Computed values

α-quartz silicon dioxide (#154), Zr(Si)-K(i) by PBE0 (remark: the host may rearrange around Zr_Si–K_i(-1); Zr_Si–K_i(-1) may not be converged) → (1+/1-) thermodynamic transition level above the valence band edge 6.88 eV
stannite Cu2SiTe4Zn, Al(Zn) by r2SCAN+rVV10 with HSE06 band edges (remark: further charges may be stable) → (1+/0) thermodynamic transition level above the valence band edge 1.01 eV, (1+/0) thermodynamic transition level below the conduction band edge 0.02 eV
baddeleyite-type hafnia, V(Hf)-Li(i) by HSE (remark: the host may rearrange around v_Hf–Li_i(+2); a lower state of v_Hf–Li_i(+2) may be missing; the host may rearrange around v_Hf–Li_i(+1)) → (2+/1+) thermodynamic transition level above the valence band edge 0.26 eV, (2+/1+) thermodynamic transition level below the conduction band edge 5.43 eV
PX-phase PTO, substitutional vanadium impurity at the titanium site by HSE → (1+/0) thermodynamic transition level above the valence band edge 1.72 eV, (1+/0) thermodynamic transition level below the conduction band edge 1.79 eV, (0/1-) thermodynamic transition level above the valence band edge 2.74 eV, (0/1-) thermodynamic transition level below the conduction band edge 0.78 eV
amorphous Ga2O3, S(Ga), site average by HSE (remark: this method failed its lab check; a learned potential made the glass) → (2+/1+) thermodynamic transition level above the valence band edge 1.15 eV, (2+/1+) thermodynamic transition level below the conduction band edge 2.60 eV, (3+/1+) thermodynamic transition level above the valence band edge 2.45 eV, (3+/1+) thermodynamic transition level below the conduction band edge 1.30 eV
BaO8P2Zn2 (#14), V(Ba) by HSE → (0/1-) thermodynamic transition level above the valence band edge 0.82 eV, (0/1-) thermodynamic transition level below the conduction band edge 5.29 eV, (1-/2-) thermodynamic transition level above the valence band edge 1.31 eV, (1-/2-) thermodynamic transition level below the conduction band edge 4.80 eV
Na3NdSc2Te6 (#12), Zr(Nd) by r2SCAN+rVV10 with HSE06 band edges (remark: 4f levels left out) → (1+/0) thermodynamic transition level above the valence band edge 1.01 eV, (1+/0) thermodynamic transition level below the conduction band edge 0.50 eV, (0/1-) thermodynamic transition level above the valence band edge 1.39 eV, (0/1-) thermodynamic transition level below the conduction band edge 0.13 eV
C32H28F6N8O4Zn (#2), V(F), lattice site 2i, frac. coords [0.5, 1.0, 0.66] by DD-RSH-CAM → (1+/0) thermodynamic transition level above the valence band edge 1.94 eV, (1+/0) thermodynamic transition level below the conduction band edge 5.26 eV, (0/1-) thermodynamic transition level above the valence band edge 5.03 eV, (0/1-) thermodynamic transition level below the conduction band edge 2.17 eV
tetragonal rutile stannic oxide, Zn(Sn) by HSE → (1-/2-) thermodynamic transition level above the valence band edge 1.12 eV, (1-/2-) thermodynamic transition level below the conduction band edge 1.72 eV
K2O12P4Sr (#82), Li(Sr) by HSE (remark: further charges may be stable) → (0/1-) thermodynamic transition level above the valence band edge 0.90 eV, (0/1-) thermodynamic transition level below the conduction band edge 6.75 eV
Cu3PS2Se2 (#31), As(S) by r2SCAN with HSE06 band edges → (0/1-) thermodynamic transition level above the valence band edge 0.15 eV, (0/1-) thermodynamic transition level below the conduction band edge 1.42 eV
RbTmP4O12 (P21/c), interstitial O by r2SCAN with HSE06 band edges (remark: 4f levels left out) → (2+/1+) thermodynamic transition level above the valence band edge 0.38 eV, (2+/1+) thermodynamic transition level below the conduction band edge 7.20 eV, (1+/0) thermodynamic transition level above the valence band edge 1.55 eV, (1+/0) thermodynamic transition level below the conduction band edge 6.03 eV, (1-/2-) thermodynamic transition level above the valence band edge 3.67 eV, (1-/2-) thermodynamic transition level below the conduction band edge 3.91 eV
3R-tungsten disulphide (#160), F(S), position 3a, x/a = 0, y/b = 0, z/c = 0.42 by DD-RSH-CAM → (1+/0) thermodynamic transition level above the valence band edge 0.79 eV, (1+/0) thermodynamic transition level below the conduction band edge 0.84 eV, (0/1-) thermodynamic transition level above the valence band edge 1.40 eV, (0/1-) thermodynamic transition level below the conduction band edge 0.24 eV
tetradymite-type Bi2Se2Te, F(Se) by r2SCAN+rVV10 with HSE06 band edges (remark: further charges may be stable) → (1+/1-) thermodynamic transition level above the valence band edge 1.13 eV, (1+/1-) thermodynamic transition level below the conduction band edge 0.06 eV
Ga2GeMgN4 (#121), V(Mg) by HSE → (1-/2-) thermodynamic transition level above the valence band edge 1.80 eV, (1-/2-) thermodynamic transition level below the conduction band edge 1.63 eV
BaNdGaO4 (P212121), V on Ga's site by HSE (remark: 4f levels left out) → (2-/3-) thermodynamic transition level above the valence band edge 4.65 eV, (2-/3-) thermodynamic transition level below the conduction band edge 0.83 eV
F13Hf2Na5 (#12), Nb(Hf) by HSE → (1+/0) thermodynamic transition level above the valence band edge 5.01 eV, (1+/0) thermodynamic transition level below the conduction band edge 4.01 eV, (0/1-) thermodynamic transition level above the valence band edge 6.86 eV, (0/1-) thermodynamic transition level below the conduction band edge 2.16 eV
SeSi2 (#63), I(Se) by r2SCAN+rVV10 with HSE06 band edges → (1+/0) thermodynamic transition level above the valence band edge 0.45 eV, (1+/0) thermodynamic transition level below the conduction band edge 0.05 eV
Mg2Mo3O8 (P63mc), interstitial O by r2SCAN with HSE06 band edges (remark: further charges may be stable) → (0/1-) thermodynamic transition level above the valence band edge 1.18 eV, (0/1-) thermodynamic transition level below the conduction band edge 0.72 eV, (1-/2-) thermodynamic transition level above the valence band edge 1.59 eV, (1-/2-) thermodynamic transition level below the conduction band edge 0.31 eV
cristobalite-like germanium diselenide (#122), Al(Ge) by r2SCAN+rVV10 with HSE06 band edges (remark: further charges may be stable) → (0/1-) thermodynamic transition level above the valence band edge 0.38 eV, (0/1-) thermodynamic transition level below the conduction band edge 2.00 eV
AgCuCdSiSe4 (I-4), Si vacancy by HSE → (2+/1+) thermodynamic transition level above the valence band edge 0.48 eV, (2+/1+) thermodynamic transition level below the conduction band edge 0.89 eV
indium gallium zinc oxide (#160), Au(Zn) by HSE → (2+/1+) thermodynamic transition level above the valence band edge 0.37 eV, (2+/1+) thermodynamic transition level below the conduction band edge 2.66 eV, (1+/0) thermodynamic transition level above the valence band edge 1.94 eV, (1+/0) thermodynamic transition level below the conduction band edge 1.09 eV, (0/1-) thermodynamic transition level above the valence band edge 2.41 eV, (0/1-) thermodynamic transition level below the conduction band edge 0.62 eV
CdMg2Te3 (#9), Tb(Cd) by HSE (remark: 4f levels left out) → (1+/1-) thermodynamic transition level above the valence band edge 2.42 eV, (1+/1-) thermodynamic transition level below the conduction band edge 0.29 eV
wurtzite aluminum nitride (#186), As(N) by DD-RSH-CAM (remark: further charges may be stable) → (4+/3+) thermodynamic transition level above the valence band edge 0.25 eV, (4+/3+) thermodynamic transition level below the conduction band edge 6.22 eV, (3+/1+) thermodynamic transition level above the valence band edge 1.09 eV, (3+/1+) thermodynamic transition level below the conduction band edge 5.38 eV, (1+/0) thermodynamic transition level above the valence band edge 1.77 eV, (1+/0) thermodynamic transition level below the conduction band edge 4.70 eV